PET-MAD-S 1.6 (machine-learned potential) predicts that NaSrIrH6 (space group P3m1) has a shear modulus (Hill average) of 15.61 GPa, a Young's modulus (Hill average) of 39.78 GPa, an elastic constant C11 of 87.24 GPa, an elastic constant C12 of 20.00 GPa, an elastic constant C13 of 8.12 GPa and an elastic constant C33 of 40.01 GPa.
r2SCAN+rVV10 predicts that P21/c MoO2(100) grown on Fm-3m Mg2Si(110) (remark: this method failed a lab check: work of separation) has a work of separation of 1.46 J/m².
r²SCAN gives BaAgGaSn2 (space group I-4m2) a colour CIELAB (L*) of 80, a colour CIELAB (a*) of -1, a colour CIELAB (b*) of 0.00 and a colour CIELAB (C*) of 1.
r²SCAN gives AgZnAl2 (space group C2/m) a resistivity times mean free path along worst axis of 12.4 ×10⁻¹⁶ Ω m².
GGA-PBEsol predicts that NbRuSi (space group P-6m2) (+3% (10-10) biaxial strain, out-of-plane dimension fixed) has a lowest optical phonon at the zone centre (negative if imaginary) of 118.1 cm⁻¹.
r2SCAN with HSE06 band edges predicts that the Si_Ga defect in chalcopyrite AgGaS2 (space group I-42d) (in the growth regime where the defect forms most readily) has a formation energy with Fermi level in mid gap of 0.38 eV.
r2SCAN+rVV10 gives MgIn12Bi6 (space group R-3m) a permittivity at 633 nm (ε1) of -25 and a permittivity at 633 nm (ε2) of 23.
HSE predicts that a weberite-type Gd3NbO7(011) slab (space group C2221) (outermost layer O, subsurface O and O, from the bulk band edges) has a surface electron affinity of 2.69 eV.
r²SCAN gives CoNiGa2 (space group P4/mmm) an electrons per atom (filled shells, Ga 4p) of 2.4 and a band centre from the Fermi level (filled shells, Ga 4p) of -4.72 eV.
r2SCAN with spin–orbit coupling predicts that conduction electrons in Ag2HgSnTe2S2 (space group C2) (remark: The undoped crystal's own electrons and holes change the coefficient by 10 μV/K or more up to 10¹⁸ per cm³ at 600 K and up to 10¹⁹ at 900 K, and the second set's often at heavier doping and lower temperature too. Those values hang on the gap, and on giving electrons and holes the same relaxation time. r2SCAN usually makes a gap too narrow. HSE06 gives these bands a gap of 0.58 eV) has a Seebeck coefficient at 600 K (doping 1e+18 per cm³) of -146 μV/K, a Seebeck coefficient at 600 K (doping 1e+19 per cm³) of -119 μV/K and a Seebeck coefficient at 600 K (doping 1e+20 per cm³) of -85 μV/K.
HSE predicts that ZnMoF6 (space group C2/m) has a theoretical band gap of 2.28 eV.
HSE predicts that Mg 2p3/2 core-level photoemission in β-Mg2Si has a binding energy from the valence band top of 50.00 eV.
r2SCAN+rVV10 predicts that recoil-free γ-ray resonance absorption by iridium-193 in IrTe7Cl7 (space group P-1) has an isomer shift against Ir metal (Ir) of -0.58 mm/s.
GGA-PBEsol predicts that BaAl2Ga2O7 (space group P63/m) (under 6 GPa pressure) has a volume of 11.8 Å³/atom.
HSE06 with spin–orbit coupling predicts that conduction electrons in MgCdO2 (space group R-3m) has a highest power factor over relaxation time (300 K) of 2.1 ×10¹⁰ W/(m K² s), a highest power factor over relaxation time (600 K) of 5.8 ×10¹⁰ W/(m K² s) and a highest power factor over relaxation time (900 K) of 11 ×10¹⁰ W/(m K² s).
r²SCAN gives Ta2CrB2 (space group P4/mbm) a mean Bader basin volume (Ta) of 12.4 Å³, a mean Bader basin volume (Cr) of 11.1 Å³ and a mean Bader basin volume (B) of 10.2 Å³.
When CdGaF5(H2O)7 (phase not stated) is measured, the density is 2.79 g/cm³ (298 K). r2SCAN+rVV10 gives CdGaF5·7H2O (space group P-1) an energy above hull of 0.0 meV/atom, a cohesive energy of 3.70 eV/atom and a density of 2.72 g/cm³.
r2SCAN+U+rVV10 predicts that InTiVI6 (space group C2) has a nearest neighbours (Ti–I) of 2.82 Å, a nearest neighbours (V–I) of 2.85 Å and a nearest neighbours (In–I) of 3.35 Å.
r²SCAN predicts that Ca2Pt3Ge (space group R-3m) has an interband ε2 (3 eV) of 7.8 and an interband ε2 (5 eV) of 5.3.
r²SCAN predicts that Zn7Ga2 (space group P-31m) has a field gradient Vzz (Ga) of -3.84 ×10²¹ V/m², a field gradient's asymmetry (Ga) of 0.00, a quadrupole coupling size (Ga) of 15.9 MHz and a highest NQR line (Ga) of 7.93 MHz.
GGA-PBEsol gives a MgCdZn2O4(100) slab (space group I-4m2) (4.4 Å thick) a surface electron affinity of 4.01 eV.
Experiment gives GdRu2 (P63/mmc) a saturation moment per atom of 2.1 μB (MgZn2 type, 0 K). B3LYP gives C14 GdRu2 a net magnetic moment of 1.99 μB/atom.
r2SCAN and r2SCAN+rVV10 gives Sr2CdAs2 (space group Cmc21) a highest polar longitudinal frequency of 213 cm-1.
r²SCAN gives KVNiAs2 (space group I-4m2) an electron mass (in the ab plane) of 1.3 m_e and an electron mass (along c) of 2.4 m_e.
r²SCAN gives BaNi2AsP (space group I4mm) a colour CIELAB (L*) of 64, a colour CIELAB (a*) of 2, a colour CIELAB (b*) of 2 and a colour CIELAB (C*) of 3.
DD-RSH-CAM predicts that the Zr_In defect in ZnInGaO4 (space group R3m) (remark: further charges may be stable) has a transition level above valence band (+1/0) of 4.44 eV and a transition level below conduction band (+1/0) of 0.03 eV.
r2SCAN+U predicts that CoFe2In3GaO10 (space group R3m) has a bulk modulus of 184 GPa.
r²SCAN predicts that interstitial Mg in Fe15Ir (space group Pm-3m) (remark: with one Fe atom pushed out of its site) has a voltage for one added Mg atom of -2.65 V and a volume that one added Mg atom takes up of 30.3 Å³.
PBE0 predicts that the La_Hf–Al_Si pair in hafnon (HfSiO4) (remark: Al_Si–La_Hf can rearrange into a lower defect) has a binding energy (positive if they attract) (Al_Si(0) + La_Hf(-1) → Al_Si–La_Hf(-1)) of 0.07 eV.
DFT-LDA gives TaNbVWTe8 (space group Cm) a density of states within about 0.4 eV of the Fermi level of 0.618 states/eV per atom, a spin polarisation near the Fermi level of -3.64 % and a largest spin moment on one atom of 1.053 μB.
r2SCAN with HSE06 band edges gives the H_i defect in strontianite (SrCO3) (space group Pnma) a transition level above valence band (+1/-1) of 3.55 eV and a transition level below conduction band (+1/-1) of 2.89 eV.
r²SCAN gives V2Mo5 (space group C2/m) an interband ε2 (3 eV) of 21 and an interband ε2 (5 eV) of 17.